| Compound | Space group | Case | Theory | Remark | Result | measured |
|---|---|---|---|---|---|---|
| MgBeSn2P4 | I-4 | - | PET-OMAD-S (machine-learned potential) | - | lowest zone-centre optic mode frequency (negative when imaginary) 86.49 1/cm | - |
| ordered Hg₀.₄Zn₀.₆S₀.₂Te₀.₈ | No. 160 | lattice parameters set to Cd₂Zn₃STe₄ values | r2SCAN | doubtful: differences from other cells or methods may come from unequal k-meshes, smearings or other settings | lowest zone-centre optic mode frequency (negative when imaginary) 17.67 1/cm | - |
| cubic KTaO₃ | - | [111] axis strained uniaxially by +1% | PET-OMAD-S (machine-learned potential) | - | lowest zone-centre optic mode frequency (negative when imaginary) 96.75 1/cm | - |
| Rb₂LaScS₄ | No. 164 | lattice parameters set to Rb₂YScS₄ values | r2SCAN | - | lowest zone-centre optic mode frequency (negative when imaginary) 52.99 1/cm; average high-frequency dielectric constant 4.913; long-wavelength refractive index n_∞ averaged over polarisation directions 2.217; birefringence (n_e − n_o) -0.257 | - |
| BaMgGa₃ | No. 119 | - | PBEsol | - | lowest zone-centre optic mode frequency (negative when imaginary) 79.60 1/cm | - |
| ordered Mg₀.₅Cd₀.₂₅Zn₀.₂₅Se₀.₅S₀.₅ | No. 5 | - | r2SCAN | - | lowest zone-centre optic mode frequency (negative when imaginary) 69.90 1/cm; average high-frequency dielectric constant 4.891; long-wavelength refractive index n_∞ averaged over polarisation directions 2.211 | - |
| In4GaSb5 | Imm2 | - | PBEsol | - | lowest zone-centre optic mode frequency (negative when imaginary) 35.03 1/cm | - |
| MgNbAl4 | F-43m | - | r2SCAN | - | lowest zone-centre optic mode frequency (negative when imaginary) 113.1 1/cm | - |
| AgCuCdSiSe₄ | No. 82 | - | PBEsol | - | lowest zone-centre optic mode frequency (negative when imaginary) 32.49 1/cm | - |
| Ba₂SiS₄ | No. 11 | - | HSE06 | - | lowest zone-centre optic mode frequency (negative when imaginary) 51.23 1/cm | - |
| Ba4AlGa3O10 | Fmm2 | - | MACE-MPA-0 (machine-learned potential) | - | lowest zone-centre optic mode frequency (negative when imaginary) -185.5 1/cm | - |
| MoRu₄Co | No. 146 | +1.6% isotropic strain within the (0001) plane | PET-OMat-S (machine-learned potential) | - | lowest zone-centre optic mode frequency (negative when imaginary) 140.0 1/cm | - |
| YRh₂Ga₃ | No. 191 | - | PBEsol | - | lowest zone-centre optic mode frequency (negative when imaginary) 48.64 1/cm; phonon contribution to the basal-plane electrical resistivity at 300 K 52.61 μΩ cm; e-ph resistivity at 300 K (I ∥ c) 20.59 μΩ cm; electron-phonon coupling constant λ 0.774; electron mean free path at 300 K 5.220 nm | - |
| scheelite-type YVO₄ | - | - | r2SCAN | - | lowest zone-centre optic mode frequency (negative when imaginary) 151.8 1/cm; average high-frequency dielectric constant 4.598; long-wavelength refractive index n_∞ averaged over polarisation directions 2.144; birefringence (n_e − n_o) -0.093 | YVO4 (I41/amd): size of the birefringence 0.2225 (single crystal, at 633 nm, 298 K); YVO4 (zircon type, I41/amd): refractive index 1.98 (at 589 nm, synthetic) |
| Pt₅GaP | No. 123 | [110] axis strained uniaxially by -4.5% | SevenNet-l3i5 (machine-learned potential) | - | lowest zone-centre optic mode frequency (negative when imaginary) 45.78 1/cm | - |
| Ta2IrAl3 | P63/mmc | - | HSE06 | - | lowest zone-centre optic mode frequency (negative when imaginary) 39.34 1/cm | - |
| Cs₂Rb₂BeAsP | No. 160 | ε_biax = +2.25% in the (0001) plane, all other strains zero | r2SCAN+D3(BJ)-ATM | - | lowest zone-centre optic mode frequency (negative when imaginary) 30.01 1/cm | - |
| PdPt₂As₂ | No. 166 | - | HSE06 | - | lowest zone-centre optic mode frequency (negative when imaginary) 40.80 1/cm | - |
| MgHg6Se5Te2 | R3m | - | MACE-MPA-0 (machine-learned potential) | - | lowest zone-centre optic mode frequency (negative when imaginary) 14.97 1/cm | - |
| Ti₂AgAl₃ | No. 65 | +1.5% isotropic strain within the (010) plane | EAM (force field) | doubtful: it relaxed to a cell whose proportions differ from the given one's by over 8% | lowest zone-centre optic mode frequency (negative when imaginary) 100.5 1/cm | - |
| InNbO₄ | No. 12 | - | r2SCAN | - | lowest zone-centre optic mode frequency (negative when imaginary) 39.05 1/cm; average high-frequency dielectric constant 3.948; long-wavelength refractive index n_∞ averaged over polarisation directions 1.987 | - |
| Fe₃Ga₂Al | No. 123 | - | BEEF-vdW | - | lowest zone-centre optic mode frequency (negative when imaginary) 136.1 1/cm | - |
| AgRuAu₂ | No. 119 | - | HSE06 | doubtful: the run may have ended in a false, metastable or unconverged electronic or spin state | lowest zone-centre optic mode frequency (negative when imaginary) 80.83 1/cm | - |
| In₆P₃As₂Sb | No. 115 | - | PET-MAD-S 1.6 (machine-learned potential) | - | lowest zone-centre optic mode frequency (negative when imaginary) 37.08 1/cm; direction-averaged lattice contribution to the thermal conductivity at 300 K 16.41 W/(m·K); κ_ph(300 K) perpendicular to the c axis 17.94 W/(m·K); lattice thermal conductivity in the c direction at 300 K 13.35 W/(m·K); average lattice thermal conductivity of the isotopically pure crystal at 300 K 16.46 W/(m·K) | - |